DFT results

We ran r²SCAN+rVV10 on NbOI2 (space group C2) and found that its spontaneous polarization P_s is 16.4 μC/cm2, its ferroelectric switching barrier (upper bound) is 1.3 meV/atom, its polar well depth ΔE per atom (upper bound) is 1.3 meV/atom, its upper bound on the ideal switching field is 0.8 MV/cm and its excess energy of the non-polar reference phase over the polar crystal is 1.3 meV/atom.